At the r2SCAN+rVV10 level, TeS (space group No. 152) shows a heat of formation of 0.05 eV atom⁻¹. At the DFT-r2SCAN level, CoCa2H5 (space group No. 107) shows a convex hull distance ΔE_hull of 21 meV per atom, a cohesive energy of 3.13 eV atom⁻¹ and a crystal density of 2.79 g cm⁻³. According to DFT-r2SCAN, Sm2CoScO6 (space group P21/c) (remark: 4f levels left out) has a convex hull distance ΔE_hull of 9 meV per atom and a crystal density of 7.21 g cm⁻³. At the rVV10 level, C48H20I4 (space group No. 2) shows a mean atomic volume of 11.7 Å^3/atom. At the HSE06+D3(BJ) level, Sn2ZrS2Se4 (space group No. 156) (-1.2% uniaxial strain parallel to [0001]) shows a calculated energy band gap of 1.03 eV. At the DFT-r2SCAN level, AgPt2Sr2 (space group No. 71) shows a maximum ρλ over the transport axes of 33.1 ×10⁻¹⁶ Ω m². At the DFT-r2SCAN level, the Si/amorphous P0.8Ti0.2O2.4 interface (remark: a learned potential made the glass; this method failed its lab check) shows a gate dielectric density of 2.097 g cm⁻³ and a high-frequency dielectric constant of the insulator of 2.366. At the HSE06+SOC level, holes in SnNb2O6 (space group C2/c) shows a Seebeck coefficient α for a doping density of 1e+18/cm³ at room temperature of 539 uV/K, a Seebeck coefficient α for a doping density of 1e+19/cm³ at room temperature of 342 uV/K, a Seebeck coefficient α for a doping density of 1e+20/cm³ at room temperature of 156 uV/K and a Seebeck coefficient α for a doping density of 1e+21/cm³ at room temperature of 36 uV/K.